Q: What does r²SCAN+rVV10 give for IrBi2 (space group P21/c)?
A: The states at the Fermi level per eV per atom of its element (Ir 5d) is 0.062, the states at the Fermi level per eV per atom of its element (Bi 6s) is 0.009 and the states at the Fermi level per eV per atom of its element (Bi 6p) is 0.061.

Task: estimate the r²SCAN+rVV10 result for orthorhombic Sr$_2$CdAsP (space group No. 36).
Answer: hole mass (along a) 0.22 m_e, hole mass (along b) 0.73 m_e and hole mass (along c) 1.4 m_e